Calculated properties

[DFT (r2SCAN)] Ca₆N₂Se₃ (R-3c), 300 K: 3rd-order/2nd-order force ratio in percent for thermal displacements with classical statistics = 15, % of heat-carrying phonon scattering from 4ph processes = 9, tunnelling contribution as a percentage of thermal conductivity = 13
[r2SCAN+U] Tm2Mn2O7 (Fd-3m), at 300 K: 3rd-order/2nd-order force ratio in percent for thermal displacements with classical statistics = 13, % of heat-carrying phonon scattering from 4ph processes = 21, tunnelling contribution as a percentage of thermal conductivity = 13
[DFT (r2SCAN)] PbB5O7F3 (Cmc21), at 300 K: 3rd-order/2nd-order force ratio in percent for thermal displacements with classical statistics = 11